Computed values

hawleyite (CdS)
functional: PET-OMat-S (machine-learned potential)
unit-cell volume (Z = 4): 209.2 Å³
volume per atom: 26.15 Å³